Calculated properties

r²SCAN+rVV10 run on TaSb3S8 in R-3m, No. 166 finished: Ta RMS displacement per axis at 298 K = 0.112 Å, Sb RMS displacement per axis at 298 K = 0.111 Å, S RMS displacement per axis at 298 K = 0.114 Å
r2SCAN run on Ga6Y2La in P6/mmm, No. 191 finished: volume per atom = 22 Å3/atom